{"compound": "magnesium nickel silicide MgNi₂Si₂", "space_group": "Cmcm, no. 63", "method": "MACE-MPA-0 (machine-learned potential)", "cell volume [Å³]": 286.3, "number of atoms in the cell": 20, "volume per atom [Å³]": 14.31}
{"compound": "Tl₂HSCl", "space_group": "P4mm, no. 99", "method": "HSE06 hybrid DFT", "cell volume [Å³]": 133.5, "number of formula units Z": 1}
{"compound": "ScPt₄Al intermetallic", "space_group": "I4/mmm, no. 139", "method": "r2SCAN meta-GGA", "cell volume (24 atoms) [Å³]": 369.1}
{"compound": "tin silicide SnSi₅", "space_group": "C2/m, no. 12", "method": "optB88-vdW", "cell volume (24 atoms) [Å³]": 545.5}